First-principles data

With Boltzmann equation in r2SCAN+U, with Cu's mass set to 300, we obtain for MnCuSr3O6 (C2/c) (temperature: 300, grain: 50, mass of: Cu, mass: 300.0) a mean phonon Γ/ω at 300 K (r2SCAN+U BTE, atomic mass of one species altered) of 2.03 %, an off-diagonal fraction of the phonon thermal conductivity at 300 K in an r2SCAN+U BTE calculation with the mass of one atomic species changed of 7.39 %, a τ_4ph⁻¹/τ_tot⁻¹ of heat-carrying modes (300 K, BTE, r²SCAN+U, modified mass for one element) of 3.3 % and a phonon mean free path at 50% cumulative lattice thermal conductivity at 300 K (BTE, r2SCAN+U, one element's mass changed) of 49.2 nm.